Simulation summary

compound & symmetry & theory & result \\
\hline
monoclinic Cl6HgMgTl2 & P2_1/c & r2SCAN+rVV10 & occupied Cl 3p band centre relative to the VBM -1.83 eV \\
monoclinic Cl6PuTi & C2/m & r2SCAN+U+rVV10 & occupied Cl 3p band centre relative to the VBM -3.65 eV \\
monoclinic Bi4Se3Te3 & Cm & r2SCAN+rVV10 & occupied Te 5p band centre relative to the VBM -2.26 eV; number of electrons in occupied 4p states per Se atom 4.6; occupied Se 4p band centre relative to the VBM -2.56 eV \\
tetragonal Cs2I5STa & I4mm & r2SCAN+rVV10 & occupied I 5p band centre relative to the VBM -1.80 eV \\
monoclinic Ba3Na2PaS6 & C2/m & r2SCAN+rVV10 & occupied S 3p band centre relative to the VBM -3.10 eV \\
KAgZrTeSeS & P21/m & r2SCAN+rVV10 & occupied Te 5s band centre relative to the VBM -10.82 eV; number of electrons in occupied 5p states per Te atom 4.6; occupied Te 5p band centre relative to the VBM -2.17 eV; number of electrons in occupied 4p states per Se atom 4.9; occupied Se 4p band centre relative to the VBM -2.66 eV; number of electrons in occupied 3p states per S atom 4.8 \\
cubic As4Sn3 & P-43m & r2SCAN+rVV10 & occupied As 4p band centre relative to the VBM -2.53 eV \\
orthorhombic antimony selenobromide (SbSeBr) & Pnma & r2SCAN+rVV10 & occupied Br 4p band centre relative to the VBM -2.19 eV \\
orthorhombic CsGdMgSe3 & Cmcm & r2SCAN+rVV10 & occupied Se 4p band centre relative to the VBM -1.44 eV \\
monoclinic CeCs2Se4Sr & P2/m & r2SCAN+rVV10 & occupied Se 4p band centre relative to the VBM -1.18 eV \\
monoclinic AsRbSe2 & C2/c & r2SCAN+rVV10 & occupied Se 4p band centre relative to the VBM -1.86 eV \\
monoclinic AgBiBr4 & P2/m & r2SCAN+rVV10 & occupied Br 4p band centre relative to the VBM -2.61 eV \\
orthorhombic CsScSe3Zn & Cmcm & r2SCAN+rVV10 & occupied Se 4p band centre relative to the VBM -2.08 eV \\
rhombohedral CuS3Sn2Te & R-3m & r2SCAN+rVV10 & occupied Te 5s band centre relative to the VBM -10.97 eV; number of electrons in occupied 5p states per Te atom 4.3; occupied Te 5p band centre relative to the VBM -2.43 eV; number of electrons in occupied 3p states per S atom 4.7; occupied S 3p band centre relative to the VBM -3.47 eV \\
AgCrHfS4 & P2/m & r2SCAN & occupied S 3p band centre relative to the VBM -3.06 eV \\
Ba12FeSi3S20 & Pm & r2SCAN+rVV10 & occupied S 3p band centre relative to the VBM -2.00 eV \\